Simulation summary

1. RhPtZn4 (C2/m, no. 12): r2SCAN energy above hull 44 meV/atom, cohesive energy 3.27 eV/atom, states at Fermi level 0.28 per eV per atom, unenhanced Sommerfeld coefficient 3.96 mJ/(mol K²), density 11.21 g/cm³, formation energy with spin-orbit coupling -0.420 eV/atom
2. TiNiPtAl (F-43m, no. 216): PBEsol+DMFT electronic heat capacity coefficient γ 9.876 mJ/(mol K²)
3. Ni7RhPt2 (P-1, no. 2): r2SCAN energy above hull 23 meV/atom, cohesive energy 4.99 eV/atom, states at Fermi level 0.92 per eV per atom, unenhanced Sommerfeld coefficient 21.6 mJ/(mol K²), density 12.42 g/cm³, formation energy with spin-orbit coupling -0.049 eV/atom
4. NiRu2B2 (P4/mbm): r2SCAN energy above hull 81 meV/atom, cohesive energy 6.15 eV/atom, states at Fermi level 0.61 per eV per atom, unenhanced Sommerfeld coefficient 7.20 mJ/(mol K²), density 9.74 g/cm³
5. CaRu2C2 (I4/mmm): PBEsol+DMFT electronic heat capacity coefficient γ 4.035 mJ/(mol K²)
6. La4PTe3 (R-3m, no. 166): r2SCAN+rVV10 energy above hull 11 meV/atom, cohesive energy 5.37 eV/atom, states at Fermi level 0.50 per eV per atom, unenhanced Sommerfeld coefficient 9.36 mJ/(mol K²), density 6.27 g/cm³, formation energy with spin-orbit coupling -1.866 eV/atom
7. SrNi2TeO6 (R3, no. 146): r2SCAN+U vibrational entropy (50 K) 12 J/(mol K), vibrational entropy (100 K) 47 J/(mol K), vibrational entropy (200 K) 127 J/(mol K), vibrational entropy (298 K) 197 J/(mol K), vibrational entropy (600 K) 347 J/(mol K), vibrational entropy (1000 K) 469 J/(mol K)
8. Nb2IrSe6 (C2/m, no. 12): r2SCAN+rVV10 energy above hull 85 meV/atom, cohesive energy 4.91 eV/atom, states at Fermi level 0.18 per eV per atom, unenhanced Sommerfeld coefficient 3.96 mJ/(mol K²), density 7.08 g/cm³, formation energy with spin-orbit coupling -0.751 eV/atom
9. Nb2TcOs (Fm-3m, no. 225): r2SCAN, harmonic ratio of the lowest phonon gap's upper edge to its lower (1 if there is no gap) by r2SCAN 1.06, zero-point energy by r2SCAN 30.9 meV per atom, vibrational entropy at 298 K by r2SCAN 129.6 J/(mol K)
10. Ni3Te2 (P21/m, no. 11): r2SCAN energy above hull 13 meV/atom, cohesive energy 3.85 eV/atom, states at Fermi level 0.74 per eV per atom, unenhanced Sommerfeld coefficient 8.70 mJ/(mol K²), density 8.27 g/cm³, formation energy with spin-orbit coupling -0.139 eV/atom
11. NiO2 (P63mc): r2SCAN+U+rVV10 vibrational entropy (50 K) 1.5 J/(mol K), vibrational entropy (100 K) 6.0 J/(mol K), vibrational entropy (200 K) 19.8 J/(mol K), vibrational entropy (298 K) 35.7 J/(mol K), vibrational entropy (600 K) 76.5 J/(mol K), vibrational entropy (1000 K) 111.9 J/(mol K)
12. 1T-VSe2 (P-3m1), -1% uniaxial strain along [0001]: PBEsol+DMFT electronic heat capacity coefficient γ 11.979 mJ/(mol K²)
13. Ba4LuMn3O12 (R-3m): r2SCAN+U energy above hull 1 meV/atom, states at Fermi level 0.51 per eV per atom, unenhanced Sommerfeld coefficient 24.2 mJ/(mol K²), density 6.57 g/cm³
14. CaNi3Si2 (P6/mmm, no. 191): r2SCAN energy above hull 21 meV/atom, cohesive energy 4.82 eV/atom, states at Fermi level 0.66 per eV per atom, unenhanced Sommerfeld coefficient 9.30 mJ/(mol K²), density 5.46 g/cm³
15. BaVC (P4/nmm): PET-OMat, harmonic, at constant volume, on a structure that the potential relaxed and DFT didn't harmonic heat capacity at 298 K by a learned potential 59.4 J/(mol K)
16. Sc6NiRu (I4/mmm, no. 139): r2SCAN energy above hull 63 meV/atom, cohesive energy 4.65 eV/atom, states at Fermi level 0.68 per eV per atom, unenhanced Sommerfeld coefficient 12.72 mJ/(mol K²), density 4.32 g/cm³
17. Pd5Se (Cmmm, no. 65): r2SCAN energy above hull 98 meV/atom, cohesive energy 3.88 eV/atom, states at Fermi level 0.75 per eV per atom, unenhanced Sommerfeld coefficient 10.68 mJ/(mol K²), density 11.02 g/cm³
18. YSF (yttrium fluorosulfide) (R-3m, no. 166): r2SCAN isochoric heat capacity (50 K) 13.8 J/(mol K), isochoric heat capacity (100 K) 36.6 J/(mol K), isochoric heat capacity (200 K) 59.4 J/(mol K), isochoric heat capacity (298 K) 66.9 J/(mol K), isochoric heat capacity (600 K) 72.6 J/(mol K), isochoric heat capacity (1000 K) 74.1 J/(mol K)
19. Cu2ZnO4 (I41/a, no. 88): r2SCAN isochoric heat capacity (50 K) 17.5 J/(mol K), isochoric heat capacity (100 K) 54.6 J/(mol K), isochoric heat capacity (200 K) 105.0 J/(mol K), isochoric heat capacity (298 K) 133.0 J/(mol K), isochoric heat capacity (600 K) 161.7 J/(mol K), isochoric heat capacity (1000 K) 169.4 J/(mol K)
20. SrCu5Ge2 (Immm, no. 71): r2SCAN energy above hull 109 meV/atom, cohesive energy 3.77 eV/atom, states at Fermi level 0.36 per eV per atom, unenhanced Sommerfeld coefficient 6.88 mJ/(mol K²), density 7.08 g/cm³
21. Sr6MgIn5 (Immm, no. 71): r2SCAN energy above hull 26 meV/atom, cohesive energy 2.51 eV/atom, states at Fermi level 0.49 per eV per atom, unenhanced Sommerfeld coefficient 13.8 mJ/(mol K²), density 4.61 g/cm³
22. LiUO2(PO4)·4H2O (P4/n, no. 85): r2SCAN+rVV10 vibrational entropy (50 K) 29 J/(mol K), vibrational entropy (100 K) 90 J/(mol K), vibrational entropy (200 K) 212 J/(mol K), vibrational entropy (298 K) 315 J/(mol K), vibrational entropy (600 K) 552 J/(mol K), vibrational entropy (1000 K) 762 J/(mol K)
23. CoNi4Cu2 (C2/m, no. 12): PBEsol+DMFT electronic heat capacity coefficient γ 118.02 mJ/(mol K²)
24. Sc2ZrCo3 (P4/mmm, no. 123), (110) slab, 8.8 Å thick: PBEsol+DMFT electronic heat capacity coefficient γ 15.828 mJ/(mol K²)